Simulation summary

At the DFT (PBE) level, Ba3ErVS6 (R-3c) shows a unit-cell volume (hexagonal axes, 66 atoms) of 1690 Å³. According to DFT (r2SCAN), 1T-ZrS2 has a unit-cell volume of 72.00 Å³ and a number of atoms in the cell of 3. At the SevenNet-0+D3(BJ) (machine-learned potential) level, Ba3In2O6 (I4/mmm) shows a cell volume (22 atoms) of 389.5 Å³. According to DFT (LDA), BeCd4Zn3Te8 (Pm) has a volume of the conventional unit cell of 464.5 Å³, a number of atoms in the cell of 16 and a volume per atom of 29.03 Å³. According to BEEF-vdW, MgSc2Zn (Fm-3m) has a unit cell volume (16 atoms) of 333.7 Å³. According to DFT (r2SCAN), Mg2PSe (Cmmm) has a cell volume of 339.8 Å³ and a number of formula units Z of 4. At the DFT (PBEsol) level, Sc3B2Al3N8 (Pm) shows a conventional cell volume (16 atoms) of 169.8 Å³. At the DFT (PBEsol) level, CuGaO2 (P3m1) shows a conventional cell volume of 47.56 Å³ and a number of formula units Z of 1. According to DFT (r2SCAN), Ru8Ge (I4/mmm) has a unit-cell volume of 247.6 Å³, a number of formula units Z of 2 and a volume per atom of 13.76 Å³. According to PET-OMAD-S (machine-learned potential), Ga2Al3BP6 (P3m1) has a volume of the conventional unit cell of 226.1 Å³, a number of formula units Z of 1 and a volume per atom of 18.84 Å³. At the DFT (PBEsol) level, PbSnF4 (R-3m) shows a unit cell volume (hexagonal axes, 18 atoms) of 298.8 Å³. According to HSE06+D3, alpha-MnMoO4 (C2/m) (remark: D3 may have made this false) has a cell volume V of 673.0 Å³ and a number of formula units Z of 8.